crystal; symmetry; functional; B0 [GPa]
orthorhombic Cd₃SeS₂; Cmc2₁, #36; DFT (r2SCAN); 57